When ordered Hf<sub>0.25</sub>Zr<sub>0.75</sub>N [Pm-3m] is calculated with r2SCAN meta-GGA, the unit cell volume (8 atoms) is 95.52 Å³ and the volume per atom is 11.94 Å³.
When ordered Sn<sub>0.1</sub>Ge<sub>0.9</sub> [Cm] is calculated with HSE06 hybrid DFT, the unit cell volume is 481.3 Å³, the number of atoms in the cell is 20 and the volume per atom is 24.06 Å³.